DFT results

crystal	symmetry	case	functional	result
La6LuScO2	Fm-3m	-1% biaxial strain in the (001) plane	DFT-HSE06	lowest zone-center optical phonon frequency (negative if imaginary) 45.45 cm⁻¹
P3 S2 Te1 Y6	C2/m	shear strain of +2.25% between the [100] and [010] directions	DFT-r2SCAN	lowest zone-center optical phonon frequency (negative if imaginary) 98.28 cm⁻¹
phi-AgIn2	-	at 0.5 GPa	DFT-PBEsol	lowest zone-center optical phonon frequency (negative if imaginary) 52.34 cm⁻¹
Ba1 Bi4 Cs4 Sr3	I-42m	+1.6% biaxial strain parallel to (001)	DFT-HSE06	lowest zone-center optical phonon frequency (negative if imaginary) 21.89 cm⁻¹
Ni2B	I4/mcm	+2% biaxial strain in the (001) plane, other dimensions held	PET-MAD-S 1.6 (machine-learned potential)	lowest zone-center optical phonon frequency (negative if imaginary) 121.9 cm⁻¹
Al1 Nb1 O4	F-43m	at the lattice parameters of GaNbO4	DFT-HSE06	lowest zone-center optical phonon frequency (negative if imaginary) 142.3 cm⁻¹
ordered Mg0.5Cd0.5O	R3m	at 2 GPa	DFT (LDA)	lowest zone-center optical phonon frequency (negative if imaginary) 79.66 cm⁻¹
Co1 Ga4 Ge4 Ni3	I-42m	-3.6% axial strain along [110] at fixed cross-section	PET-OMat-S (machine-learned potential)	lowest zone-center optical phonon frequency (negative if imaginary) 81.61 cm⁻¹
As1 B4 P2 Sb1	R3m	-	PET-MAD-S 1.6 (machine-learned potential)	lowest zone-center optical phonon frequency (negative if imaginary) 95.32 cm⁻¹
Ga2 Pt1 Sr1	R-3m	-	DFT-PBEsol	lowest zone-center optical phonon frequency (negative if imaginary) 66.60 cm⁻¹
K2PdF3Cl	Amm2	-	DFT-PBEsol	lowest zone-center optical phonon frequency (negative if imaginary) 70.67 cm⁻¹; average high-frequency dielectric constant 2.614; long-wavelength refractive index n_∞ averaged over polarisation directions 1.617
Ga2 Si1 Sn1 Sr3	Imm2	shear strain of +1.5% between the [001] and [100] directions	DFT-r2SCAN	lowest zone-center optical phonon frequency (negative if imaginary) 58.77 cm⁻¹
orthorhombic LaInO3	Pnma	-	DFT-PBEsol	lowest zone-center optical phonon frequency (negative if imaginary) 66.98 cm⁻¹; average high-frequency dielectric constant 4.949; long-wavelength refractive index n_∞ averaged over polarisation directions 2.225
Au2 Pt3	P-3m1	-	EAM (force field)	lowest zone-center optical phonon frequency (negative if imaginary) 28.18 cm⁻¹
TlGa3Al2Sb6	P3m1	-	DFT-r2SCAN	lowest zone-center optical phonon frequency (negative if imaginary) 22.67 cm⁻¹
ZrCuAl2	P4/mmm	-	AM05	lowest zone-center optical phonon frequency (negative if imaginary) 121.0 cm⁻¹
Ca1 Cl4 Cs2	I4/mmm	-	DFT-PBEsol	lowest zone-center optical phonon frequency (negative if imaginary) 35.61 cm⁻¹
IrPdCuAl	F-43m	-0.5% uniaxial strain along [110]	MACE-MPA-0 (machine-learned potential)	lowest zone-center optical phonon frequency (negative if imaginary) 139.7 cm⁻¹
In2AsN	P4/mmm	at 2 GPa	DFT-PBEsol	lowest zone-center optical phonon frequency (negative if imaginary) -167.2 cm⁻¹
O4 Sn1 Sr2	P2_1/m	at 4 GPa	DFT-r2SCAN	lowest zone-center optical phonon frequency (negative if imaginary) -110.8 cm⁻¹; average high-frequency dielectric constant 3.312; long-wavelength refractive index n_∞ averaged over polarisation directions 1.820
rutile VO2	P4_2/mnm	+1.5% equibiaxial strain in (110), other strain components zero	DFT-r2SCAN	lowest zone-center optical phonon frequency (negative if imaginary) -321.5 cm⁻¹
Ca1 F6 He2 Ti1	Fm-3m	-	DFT-r2SCAN	lowest zone-center optical phonon frequency (negative if imaginary) 48.82 cm⁻¹; average high-frequency dielectric constant 2.090; long-wavelength refractive index n_∞ averaged over polarisation directions 1.446; double refraction (n_e − n_o) 0.000
Au2 Ge2 Ti1 Y1	P3m1	-	DFT-PBEsol	lowest zone-center optical phonon frequency (negative if imaginary) 35.70 cm⁻¹
Na2 O2 Zn1	I4/mmm	-	PET-OMat-S (machine-learned potential)	lowest zone-center optical phonon frequency (negative if imaginary) 76.02 cm⁻¹
Ga4PAs2Sb	I-4	-3% uniaxial strain along [110], other dimensions held	SevenNet-0 (machine-learned potential)	lowest zone-center optical phonon frequency (negative if imaginary) 71.47 cm⁻¹
Cr3 Si1	Pm-3n	-3% equibiaxial strain in (111), other strain components zero	PET-OMAD-S (machine-learned potential)	lowest zone-center optical phonon frequency (negative if imaginary) 235.4 cm⁻¹
La1 O8 Sc1 Ta2	C2	at the lattice parameters of LaLuTa2O8	PBE0-1/3	lowest zone-center optical phonon frequency (negative if imaginary) 80.45 cm⁻¹
Ga1 Ni1 Pd1 Ti1	F-43m	at the lattice parameters of TiPdNiAl	DFT-HSE06	lowest zone-center optical phonon frequency (negative if imaginary) 84.51 cm⁻¹
Al2 Mg1 O6 Zn2	R3m	-	SevenNet-l3i5 (machine-learned potential)	lowest zone-center optical phonon frequency (negative if imaginary) 71.92 cm⁻¹
Ga1 Hg1 S2	I4/mcm	-	DFT-r2SCAN	lowest zone-center optical phonon frequency (negative if imaginary) -189.3 cm⁻¹
Au1 Cu1 Rb2 Te2	C2/m	-	DFT-PBEsol	lowest zone-center optical phonon frequency (negative if imaginary) 14.67 cm⁻¹
Cu3 In2 Ni1	P-3m1	-	MACE-MPA-0 (machine-learned potential)	lowest zone-center optical phonon frequency (negative if imaginary) 71.22 cm⁻¹